Simulation summary

- CsAu₄Sb₂ [Cmmm]: r2SCAN+rVV10 unit cell volume 374.6 Å³, number of atoms in the cell 14, volume per atom 26.76 Å³
- Na₂Cd₃Se₂S₂ [Cmm2]: PBEsol unit cell volume 468.7 Å³, number of atoms in the cell 18, volume per atom 26.04 Å³
- Zn₂SeTe [R3m]: Stillinger-Weber (force field) unit cell volume (hexagonal axes) 1228 Å³, number of formula units Z 12
- In₄Ga₃AlSb₈ [P4̄m2]: PET-OMat-S (machine-learned potential) unit cell volume 531.5 Å³, number of formula units Z 1
- D022 titanium trialuminide: HSE12s unit cell volume 124.9 Å³, number of atoms in the cell 8
- Y3O4Br [Cmcm]: HSE06 unit cell volume 550.7 Å³, number of atoms in the cell 32
- LuSc₇Te [P6̄]: SevenNet-0 (machine-learned potential) unit cell volume (Z = 1) 224.8 Å³
- Ti₁₃C₁₂ [R3̄]: r2SCAN unit cell volume (hexagonal axes) 792.8 Å³, number of atoms in the cell 75
- Rb₂Na₄(O₂)₃ [P6̄m2]: HSE06 unit cell volume (Z = 1) 185.9 Å³
- Pb₂CGe [P4̄m2]: PBEsol unit cell volume (Z = 1) 98.76 Å³
- Sr₂Pd₂Au₂SiGe₃ [C2]: r2SCAN+SOC unit cell volume 403.3 Å³, number of formula units Z 2, volume per atom 20.16 Å³
- BaSr₃H₄As₄ [Imm2]: PBEsol unit cell volume 567.6 Å³, number of formula units Z 2